Computed values

hexagonal LaAg3Zn2 (space group P6/mmm, #191), La_i^{×}, supercell size: 36 atoms, reference: pure elements
functional: PET-OMat-S (machine-learned potential)
remark: doubtful: a label or description may not fit the structure that was computed
E_form: 1.5 eV

tetragonal NiCu2Al (space group I-4m2, #119), Va_Cu^{×} (site 1 of 2), supercell size: 32 atoms, reference: pure elements
functional: hybrid DFT (HSE06)
remark: doubtful: it includes the strain energy of another functional's geometry
E_form: 1.0 eV